We ran r²SCAN on tetragonal As4BaMgMn4 (I4mm, No. 107) and found that its unit cell volume is 441.6 Å³, its number of formula units Z is 2 and its volume per atom is 22.08 Å³.

We ran r²SCAN on rhombohedral C2TaTiV (R3m, No. 160) and found that its unit cell volume (hexagonal axes, 15 atoms) is 173.5 Å³ and its volume per atom is 11.57 Å³.

We ran r²SCAN on tetragonal Rh2ScZn (P4/mmm, No. 123) and found that its unit cell volume is 58.76 Å³ and its number of formula units Z is 1.

We ran r²SCAN on monoclinic BeO3Sr2 (C2/c, No. 15) and found that its unit cell volume (24 atoms) is 352.6 Å³.

When monoclinic AsSe2Tl (P2_1/c, No. 14) is calculated with vdW-DF2, the unit cell volume (64 atoms) is 2133 Å³.

We ran GGA-PBE on Zr3Co2Ga6 (Pmmn) and found that its unit cell volume (22 atoms) is 358.4 Å³.

When Al7P2As5 (R3m) is calculated with GGA-PBE, the unit cell volume (hexagonal axes) is 955.2 Å³ and the number of formula units Z is 3.

We ran r²SCAN on SrBiF5 (C2/c) and found that its unit cell volume is 404.2 Å³ and its number of formula units Z is 4.

We ran r²SCAN on tetragonal NVY2Zn (P4/mmm, No. 123) and found that its unit cell volume is 93.30 Å³, its number of atoms in the cell is 5 and its volume per atom is 18.66 Å³.

When cubic PdRuZr2 (Fm-3m, No. 225) is calculated with GGA-PBE, the unit cell volume (Z = 4) is 290.4 Å³.

When Fe3Cu (I4/mmm) is calculated with r²SCAN, the unit cell volume is 95.16 Å³ and the number of atoms in the cell is 8.

When CoNi3S4 (P-43m) is calculated with rVV10, the unit cell volume (8 atoms) is 134.7 Å³.